WMnCo [Imma]
functional: r²SCAN
L* value: 81
redness (a*): -1
CIELAB b*: 0.00
chroma C*: 1

CaGa4Mg3 [#123]
functional: r²SCAN
L* value: 92
redness (a*): 1
CIELAB b*: 13
chroma C*: 13